{"formula": "Ti₃AuN₂", "sg": "P6₃/mmc, no. 194", "xc": "DFT (PBEsol)", "volume [Å³ per atom]": 11.8}
{"formula": "AgRh2F12", "sg": "P-1", "xc": "r²SCAN+rVV10", "volume [Å³ per atom]": 13.1}
{"formula": "Li₂Ba₂SbBi", "sg": "P6̄m2, no. 187", "xc": "r2SCAN meta-GGA", "hole mass (harmonic mean over directions) [m_e]": 0.237}
{"formula": "FrGa₃", "sg": "I4̄m2, no. 119", "xc": "r²SCAN shifted to the HSE06 gap", "refractive index at long wavelengths": 5.36, "electronic permittivity": 28.7, "refractive index at 589 nm": 4.70, "birefringence at long wavelengths": 0.803, "birefringence at 589 nm": 1.371, "onset of direct absorption at 1 per μm [eV]": 0.62}
{"formula": "Ni8RuS8", "sg": "Fm-3m", "xc": "r2SCAN meta-GGA", "states at the Fermi level [per eV per atom]": 0.76}
{"formula": "ordered HgSe₀.₇₅Te₀.₂₅", "sg": "Amm2, no. 38", "xc": "DFT-LDA", "elastic Debye temperature [K]": 142.8}
{"formula": "Ca₄Sb₂S", "sg": "I4̄2d, no. 122", "case": "p-type carriers", "xc": "r²SCAN + spin-orbit coupling", "Seebeck coefficient at 900 K (doping 1e+18 per cm³) [μV/K]": 587, "Seebeck coefficient at 900 K (doping 1e+19 per cm³) [μV/K]": 392, "Seebeck coefficient at 900 K (doping 1e+20 per cm³) [μV/K]": 214, "Seebeck coefficient at 900 K (doping 1e+21 per cm³) [μV/K]": 81}
{"formula": "TmZrSb", "sg": "I4/mmm, no. 139", "xc": "r2SCAN meta-GGA", "elastic constant (C11) [GPa]": 118, "elastic constant (C12) [GPa]": 69.9, "elastic constant (C13) [GPa]": 51.8, "elastic constant (C33) [GPa]": 170, "elastic constant (C44) [GPa]": 43.4, "elastic constant (C66) [GPa]": 64.0}
{"formula": "Nb3SnC", "sg": "Cmcm", "case": "+3% biaxial strain in the (100) plane, other dimensions held", "xc": "DFT (PBEsol)", "mean in-plane stress, positive in tension [GPa]": 9.999}
{"formula": "a-SnO₂–In₂O₃–Al₂O₃ (76.5 mol% SnO₂, 16.7 mol% In₂O₃, 6.8 mol% Al₂O₃)", "xc": "r²SCAN+rVV10", "remark": "a learned potential made the glass", "electronic dielectric constant": 4.19, "static dielectric constant": 14.2}
{"formula": "Ba₂CaUO₆", "sg": "P2₁/c, no. 14", "case": "(0 1 0) face, film 12.2 angstroms in thickness", "xc": "r²SCAN+D3(BJ)", "surface ionization energy [eV]": 4.89}
{"formula": "CuInHfS₄", "sg": "Imma, no. 74", "xc": "r2SCAN meta-GGA", "electron density of states mass [m_e]": 0.37, "effective density of conduction states at 300 K [per cm³]": 5.7e+18, "distance to the next conduction band [eV]": 0.54, "hole mass [m_e]": 0.92, "hole density of states mass [m_e]": 1.2, "effective density of valence states at 300 K [per cm³]": 3.5e+19}